formula & symmetry & method & remark & unit-cell volume (Z = 2) [Å³] \\
\hline
PdN$_{6}$H$_{12}$O$_{4}$ & C2/m & rev-vdW-DF2 & doubtful: the cells may be in different spin or electronic states, so their differences needn't come from the stated change & 400.3 \\